DFT results

| Formula | Symmetry | Method | Electron Fermi-surface complexity factor from one-shot GW | G₀W₀ conduction-band effective mass in the light-mass direction [m_0] | Maximum eigenvalue of the G0W0 electron effective mass tensor [m_0] | Assured Fermi surface complexity factor for electrons from G0W0 | Assured conduction-band density of states effective mass in the G0W0 approximation [m_0] |
|---|---|---|---|---|---|---|---|
| SrNb<sub>6</sub>O<sub>16</sub> | #8 | G0W0@r2SCAN | 1.9 | 0.68 | 1.99 | 1.9 | 1.55 |